compound	space group	system	theory	remark	result
Ag₂S	Cmcm	-	a thermal average over PBEsol's bands (fitted to HSE06's)	-	HSE06 conductivity effective mass of electrons 0.548 m_e
Ba₁₀Bi₇Sb₃O₃₀	P1̄	-	r2SCAN	-	mean Bader atomic volume of barium 23.6 Å^3; mean Bader atomic volume of bismuth 15.2 Å^3; mean Bader atomic volume of antimony 9.1 Å^3; mean Bader atomic volume of oxygen 14.4 Å^3
SrRhPtGe₂	I4̄m2	-	r2SCAN	-	electric field gradient (EFG) Vzz at germanium nuclei 5.02 ×10²¹ V/m²; EFG asymmetry (Ge) 0.50; unsigned quadrupole coupling constant (QCC) of Ge 23.8 MHz; position of the highest-frequency peak in the germanium NQR spectrum 3.88 MHz
Zr₃Al₃C₅(0001) [P6₃/mmc]/AlInAs₂(112) [P4̄m2] [zincblende (110)] stack	-	-	r²SCAN+rVV10	this method failed a lab check: work of separation	ideal work of separation 1.74 J m⁻²
amorphous Si72K28 oxide	-	-	r²SCAN+rVV10	a learned potential made the glass	material density 2.293 g/cm³; Young's modulus 44.1 GPa; average number of nearest neighbors per cation 4.83; bond length averaged over all bonds 2.146 Å; formation energy relative to the pure elements -2.85 eV/atom
Nb₄SiC₂S	P6̄m2	-	r2SCAN	-	interband contribution to ε2 at 0.5 eV 70; interband contribution to ε2 at 0.75 eV 40; interband contribution to ε2 at 1 eV 39; interband contribution to ε2 at 1.25 eV 49; interband contribution to ε2 at 1.5 eV 38; interband contribution to ε2 at 2 eV 19
AgNO₃	R3c	Cd atom occupying an Ag lattice site (CdAg), in equilibrium with the phases into which the crystal would decompose	r²SCAN with HSE06 band edges	further charges may be stable	defect formation energy at mid-gap 1.03 eV
BaS₃	P2₁2₁2	-	r²SCAN and r²SCAN+rVV10	signs depend on the cell's orientation	linear electrooptic coefficient r41 (ionic term) -0.25 pm/V; linear electrooptic coefficient r63 (ionic term) -0.10 pm/V; linear electrooptic coefficient r52 (ionic term) 0.54 pm/V
PtPdSi	Pm	-	r²SCAN+D3(BJ)	-	average DOS within approximately ±0.4 eV of the Fermi level 0.208 states/eV per atom
Zr₃Nb₂Ge₃	P6₃/mcm	-	r2SCAN	-	Nb–Nb nearest-neighbor distance 2.72 Å; nearest-neighbour Zr–Ge distance 2.73 Å
Ca₄Au₃Ge	I4/mmm	-	r2SCAN	-	n(Au 5d) per atom summed over filled states 9.9; EF-referenced center of mass of the occupied Au 5d partial DOS -4.56 eV; n(Ge 4s) per atom summed over filled states 1.7; EF-referenced center of mass of the occupied Ge 4s partial DOS -7.87 eV; n(Ge 4p) per atom summed over filled states 4.1; EF-referenced center of mass of the occupied Ge 4p partial DOS -1.43 eV
β-Cu₂HgI₄	I4̄2m	+3% uniaxial strain along [001]	r2SCAN	without LO-TO splitting	highest phonon wavenumber at q = 0 (without LO–TO splitting) 138 1/cm
L12 TmAl₃	-	-	r2SCAN	-	one-dimensional rms displacement of Tm atoms at 0 K 0.030 Å; one-dimensional rms displacement of Al atoms at 0 K 0.054 Å
Ta₅Mo₄Mn	P4/mmm	-	r2SCAN	-	plasma energy 6.59 eV; Fermi velocity vF (rms) 7.44 ×10⁵ m/s; resistivity–mean free path product (ρλ) 8.81 ×10⁻¹⁶ Ω m²; smallest principal plasma frequency 5.62 eV; max. plasma freq. 7.03 eV; ρλ product along the best axis 7.79 ×10⁻¹⁶ Ω m²
Ca2InVO6	P21/c	-	r2SCAN	-	ion-clamped dielectric constant 5.58; ε_ion 44.8; refr. index 2.36; linear birefringence 0.051; normal-incidence reflectance below the band gap 0.164; high-frequency polarizability α∞ 16.9 Å³ per formula unit
ZnLaLuSiO6	R3	-	r2SCAN	-	average volume per atom 10.9 Å³/atom
KCaScCl6	P-31c	-	r²SCAN+rVV10	-	single-crystal elastic constant C11 40.9 GPa; single-crystal elastic constant C12 22.9 GPa; single-crystal elastic constant C13 13.4 GPa; single-crystal elastic constant C33 16.8 GPa; single-crystal elastic constant C44 9.8 GPa; single-crystal elastic constant C15 4.5 GPa
MgCoGeO4	Imma	-	r²SCAN+U	-	hole effective mass along b 1.4 m_e; hole eff. mass (a direction) 2.1 m_e; hole effective mass along [001] 22 m_e
YHg2Te	Cmcm	(010) surface	r²SCAN+rVV10	-	vacuum work function 3.37 eV
Ru₂CrGa	Fm3̄m	-	r2SCAN	-	interband contribution to ε2 at 3 eV 33; interband contribution to ε2 at 5 eV 8.6
BaGa₂Se₄	Cccm	+2.25% biaxial strain in the (010) plane, other dimensions held	PBEsol	-	mh* (harmonic average over directions) 0.570 m_e; strain energy per atom 6.339 meV per atom; mean in-plane stress (negative in compression) 1.555 GPa
BaVOF4	Pca21	-	r²SCAN+U	-	electric field gradient (EFG) Vzz at barium nuclei 2.81 ×10²¹ V/m²; EFG asymmetry (Ba) 0.43; unsigned quadrupole coupling constant (QCC) of Ba 16.0 MHz; position of the highest-frequency peak in the barium NQR spectrum 8.26 MHz; electric field gradient (EFG) Vzz at vanadium nuclei 3.89 ×10²¹ V/m²; EFG asymmetry (V) 0.22
C₁₄H₁₂Co₃N₂O₁₂	P1̄	-	HSE06	-	calculated VBM–CBM gap 3.50 eV
C₄H₂₀MnN₂O₁₀S₂	P1̄	-	r²SCAN+U+rVV10	-	single-crystal elastic constant C24 -4.1 GPa; single-crystal elastic constant C25 -1.7 GPa; single-crystal elastic constant C26 3.1 GPa; single-crystal elastic constant C34 -9.9 GPa; single-crystal elastic constant C35 -5.0 GPa; single-crystal elastic constant C36 0.3 GPa